Compound & Space group & Case & Method & Remark & Result \\
\hline
Ba2MgSb2 & Cmc21 & - & r2SCAN+rVV10 and r2SCAN & - & stiffness coefficient c44 15.3 GPa; stiffness coefficient c55 25.6 GPa; stiffness coefficient c66 27.1 GPa \\
RhICl2 & C2/m, #12 & - & r2SCAN+rVV10 & - & Cl-site Vzz -19.3 ×10²¹ V/m²; EFG asymmetry parameter η at the Cl site 0.40; size of the Cl NMR quadrupolar coupling CQ 38.0 MHz; highest ν_NQR(Cl) 19.5 MHz \\
MnAcBaS4 & Cmcm, #63 & - & r2SCAN + spin-orbit coupling & - & magnetocrystalline anisotropy constant 0.061 MJ/m³; magnetocrystalline anisotropy energy 0.065 meV per magnetic atom; magnetocrystalline anisotropy field μ₀H_A 0.56 T; dimensionless magnetic hardness (κ) 1.02; BH_max limit 15 kJ/m³; net spin magnetization 0.27 T \\
Rb3Nd2TmTe6 & C2/m & - & HSE & 4f levels left out & computed band gap Eg 1.92 eV \\
PtS2 & R-3m, #166 & As at the S position (AsS) & r2SCAN+rVV10 with HSE06 band edges & further charges may be stable & no. of unpaired e⁻ (charge 0) 1; no. of unpaired e⁻ (charge -1) 0.00 \\
ScIn(BO3)2 & R-3 & (10-14) surface, ending in 2 O over ScInB2O2, from the bulk band edges & HSE & - & surface electron affinity χ 2.41 eV \\
PtSbS & Pca21, #29 & - & r²SCAN & - & absorption cross section per unit volume of a small sphere in water from 400 to 700 nm 13 μm²/μm³; absorption cross section per unit volume of a small sphere in water from 700 to 1350 nm 5.4 μm²/μm³ \\
junction between InAlN (12.5% In) and AlGaN (37.5% Al), strained to AlN (0001) & - & - & HSE06 + spin-orbit coupling & - & conduction band offset (Al0.375Ga0.625N relative to In0.125Al0.875N) -0.147 eV; computed energy gap of In0.125Al0.875N 4.462 eV; computed energy gap of Al0.375Ga0.625N 4.133 eV \\
Zn2Rb3CsF9 & P-3m1, #164 & - & r²SCAN & - & V/N 18.1 A^3/atom \\
ZnAsF5 & C2/c, #15 & F self-interstitial (F_i) & r2SCAN with HSE06 band edges & - & (+/-) defect level above the top of the valence band 2.97 eV; (+/-) defect level below the bottom of the conduction band 3.56 eV \\
KSrUCl6 & P-31c & - & HSE & - & max. abs. magnetic moment per U atom (within atomic spheres) 2.72 μB \\
C10H9ClN2O4 & P21, #4 & - & r2SCAN+rVV10 & - & Cl-site Vzz 34.5 ×10²¹ V/m²; EFG asymmetry parameter η at the Cl site 0.01; size of the Cl NMR quadrupolar coupling CQ 68.1 MHz; highest ν_NQR(Cl) 34.1 MHz \\
Ga2Ni2LaMg & P-3m1, #164 & - & MACE-MPA-0 (machine-learned potential) & - & ΔHf -0.49 eV atom⁻¹ \\
Al2Ir3Mn2 & I4/mmm, #139 & - & r²SCAN & - & net magnetic moment μ 0.00 Bohr magnetons per atom \\
Sr8Mn2PtN8 & C2/m & - & r²SCAN & - & Bader partial charge averaged over Sr sites 1.44 e; Bader partial charge averaged over Mn sites 0.87 e; Bader partial charge averaged over Pt sites -0.50 e; Bader partial charge averaged over N sites -1.60 e \\
HgGdKS3 & Cmcm, #63 & - & r2SCAN+rVV10 & - & conduction-band density-of-states effective mass 0.36 m₀; CB effective density of states at room temperature 5.4e+18 per cm³; energy separation to the next conduction band of the same spin 0.56 eV; effective mass of a hole (m*h) 1.2 m₀; DOS effective mass m*_DOS (holes) 1.6 m₀; effective density of states for holes at room temperature 5.3e+19 per cm³ \\
C22H42Si2 & P-1, #2 & - & r2SCAN+rVV10 & - & ΔHf -0.11 eV atom⁻¹ \\
Ni3Ti2Mg & P4/mmm, #123 & - & r²SCAN & - & ε″ (interband, 3 eV) 19; ε″ (interband, 5 eV) 7.9 \\
CdCuSeI & Pna21, #33 & - & DD-r2SCANH with spin-orbit coupling & - & smallest vertical gap relative to the band gap Eg, both from DD-r2SCANH 0.00 eV \\
NpTlK2Cl6 & P21/c, #14 & - & r2SCAN+rVV10 shifted to the HSE06 gap & - & E_onset (direct absorption, α = 1/μm) 4.47 eV; computed absorption onset relative to the band gap 0.80 eV; E_onset (direct absorption, α = 10/μm) 4.85 eV; direct absorption coefficient at 589 nm 0.00 per μm; ideal PCE at 0.5 μm absorber thickness (direct transitions only) 0.1 % \\
Ga7P5Sb2 & R3m, #160 & - & r²SCAN & without LO-TO splitting & highest phonon wavenumber at q = 0 (without LO–TO splitting) 380 1/cm \\
CoMo4Ta5 & P4/mmm, #123 & - & r²SCAN & - & normalized volume derivative of the magnetic moment, (V/M)(dM/dV) 1.44 \\
BaSrGa2Ge2 & P63/mmc & - & r²SCAN & - & stiffness coefficient c11 105 GPa; stiffness coefficient c12 23.1 GPa; stiffness coefficient c13 28.8 GPa; stiffness coefficient c33 67.0 GPa; stiffness coefficient c44 41.0 GPa \\
Pt3NiY4 & Pm, #6 & - & r²SCAN & - & NN Ni–Pt separation 2.70 Å; NN Y–Pt separation 2.86 Å \\
CdCaO2 & P3121, #152 & - & r²SCAN & - & V/N 16.2 A^3/atom \\
RaBAsO5 & P3121, #152 & - & r²SCAN & - & per-atom electron population of the occupied O(2p) states 5.0; oxygen 2p band centre (filled states only, valence band top at zero) -2.67 eV \\
NbK3Se4 & Pnma, #62 & - & r2SCAN and r2SCAN+rVV10 & - & electronic dielectric constant 4.21; ε_ion 4.03; RI 2.05; Δn 0.062; sub-bandgap reflectance 0.119; electronic polarizability αe 31.5 Å³ per formula unit \\
BiNbHf & C2/m, #12 & - & r²SCAN & - & reflectivity at 450 nm 49 %; reflectivity at 550 nm 51 %; reflectivity at 633 nm 52 %; reflectivity at 650 nm 51 % \\
Ti2Pt2NiCuZn2 & P-4m2 & - & GGA-PBEsol & - & lowest Γ-point phonon frequency excluding acoustic modes (imaginary reported as negative) 45.20 1/cm \\
ZnMgTeSe & Pca21, #29 & temperature: 900, bands: hse06, carriers: electrons, doping: 19 & r2SCAN's bands fitted to HSE06's (with spin-orbit coupling) & - & Eg of the adopted band structure in HSE06 with spin-orbit interaction 2.54 eV \\
GaScF6 & Fm-3m, #225 & - & SOGGA11 & - & electron band mass 0.82 m₀ \\
TlRb2Ge2Cl7 & C2/m, #12 & - & r2SCAN + spin-orbit coupling & - & spin splitting of the valence band 0.00 meV; spin-splitting coefficient αVB 0.00 eV Å; CB spin splitting 0.00 meV; coefficient α of the linear-in-k spin splitting in the conduction band 0.00 eV Å \\